DFT results

Task: estimate the DFT-r2SCAN result for ScMn6Sn2Ge4 (P6/mmm).
Answer: magnitude of the Mn quadrupole coupling constant 43.2 MHz, highest ν_NQR(Mn) 12.4 MHz, tin electric field gradient (Vzz) -23.4 ×10²¹ V/m² and ηQ(Sn) 0.00

Task: estimate the r2SCAN+U+rVV10 result for orthorhombic MnCl2·H2O (Pnma, orthorhombic).
Answer: magnitude of the O quadrupole coupling constant 9.91 MHz and highest ν_NQR(O) 2.80 MHz

Q: What does DFT-r2SCAN give for orthorhombic RbNa2AgO2 (Pnnm, orthorhombic)?
A: The magnitude of the O quadrupole coupling constant is 5.26 MHz and the highest ν_NQR(O) is 1.57 MHz.

Q: What does DFT-r2SCAN give for Mg3Ir2Al (Fd-3m)?
A: The magnitude of the Al quadrupole coupling constant is 6.25 MHz and the highest ν_NQR(Al) is 1.88 MHz.